DFT results

Formula & Symmetry & Functional & Orbital moments (spins along b, Ta) [μB] & Orbital moments (spins along b, Fe) [μB] & Orbital moments (spins along c, Ta) [μB] & Orbital moments (spins along c, Fe) [μB] \\
\hline
Ta$_{2}$Nb$_{3}$Fe & Cmmm, orthorhombic & r2SCAN+SOC & -0.008 & 0.054 & -0.014 & 0.061 \\